DFT results

| formula | space group | method | result |
|---|---|---|---|
| Ga2PtRu | Fm-3m | DFT-PBEsol | unit cell volume (16 atoms) 221.9 Å³; volume per atom 13.87 Å³ |
| CuPd3 | I4/mmm | OFR2 | cell volume (8 atoms) 111.2 Å³ |
| Tl3SeO4F | I4/mcm | DFT-HSE06 | cell volume V 709.5 Å³; number of formula units Z 4 |
| ZrTi3Ge4Si4 | C2 | DFT-PBEsol | conventional cell volume (24 atoms) 365.8 Å³ |